Crystal & Space group & Functional & Remark & Magnetic moment per formula unit [μB] \\
\hline
UCu$_{2}$Si$_{2}$ & I4/mmm, No. 139 & r²SCAN & - & 0.00 \\
KLiGeF$_{6}$ & F-43m, No. 216 & r²SCAN & - & 0.00 \\
CaHg$_{2}$O$_{2}$ & P6$_{3}$/mmc, No. 194 & r²SCAN & - & 0.00 \\
ZnCoFe2V2O10 & Pmn21 & r²SCAN+U & - & 0.00 \\
K$_{5}$Ni$_{4}$Fe$_{2}$O$_{16}$ & P-3m1, No. 164 & r²SCAN & the magnetic order is undecided & 1.01 \\
PdSbO4 & P21/c & r²SCAN & - & 0.00 \\
BaZnBi$_{2}$ & I4/mmm, No. 139 & r²SCAN+rVV10 & - & 0.00 \\
Fe$_{5}$Ga & Cmmm, No. 65 & MS-PBEl & - & 12.32 \\
Hf$_{2}$Ni$_{2}$AlAs & I-42d, No. 122 & r²SCAN & - & 0.00 \\
WFeSi & F-43m, No. 216 & r²SCAN & - & 0.00 \\
CaAg$_{5}$BeAl$_{5}$Te$_{12}$ & C2, No. 5 & HSEsol & - & 0.00 \\
HfMnAu$_{4}$ & C2/m, No. 12 & HSE06 & - & 4.61 \\
MgW2CoP4 & R-3m & r²SCAN+rVV10 & - & 0.00 \\
Ba4PbBi2SbO12 & R-3 & r²SCAN & - & 0.00 \\
L12 MnNi3 & Pm-3m & r²SCAN+SOC & - & 5.53 \\
Ba$_{3}$B$_{2}$Mn$_{3}$O$_{12}$ & P-62m, No. 189 & PBE+U & another spin order may be lower & 9.0 \\
Ag$_{5}$CuV$_{2}$O$_{8}$ & P1, No. 1 & r²SCAN & - & 0.00 \\
CdInCrS$_{4}$ & Imma, No. 74 & r²SCAN+rVV10 & - & 0.00 \\
chromium(III) tantalate & Cmmm, No. 65 & r²SCAN+U & - & 0.00 \\
BaLaAlTiO6 & F-43m & r²SCAN & - & 0.00 \\
Mo$_{3}$Co$_{3}$Pt$_{2}$ & Pmm2, No. 25 & LDA & another spin order may be lower & 4.02 \\
Sr$_{3}$Ag$_{2}$Fe$_{2}$O$_{5}$S$_{2}$ & I4/mmm, No. 139 & r²SCAN & - & 0.00 \\
FePtNi4 & P2/m & rev-vdW-DF2 & another spin order may be lower & 5.85 \\
iron dihydroxide & P2$_{1}$, No. 4 & r²SCAN+U+rVV10 & - & 0.00 \\
WC-type hafnium monosulfide & - & r²SCAN & - & 0.00 \\
SrIr2BeB & Fdd2 & r²SCAN & - & 0.00 \\
Pu$_{2}$Ti$_{2}$O$_{7}$ & C2/m, No. 12 & r²SCAN & - & 0.00 \\
Bi2CoGaO6 & Cm & r²SCAN+U & - & 0.00 \\
Zn$_{16}$IrSi$_{15}$O$_{48}$ & P1, No. 1 & r²SCAN & the magnetic order is undecided & 1.00 \\
KCo$_{2}$S$_{2}$ & I4/mmm, No. 139 & HSE06 & other calculations of this phase find no net moment & 5.0 \\
MgGa2HfN4 & R-3m & r²SCAN & - & 0.00 \\
LaAcCu$_{2}$Te$_{4}$ & C2/m, No. 12 & HSEsol & - & 0.00 \\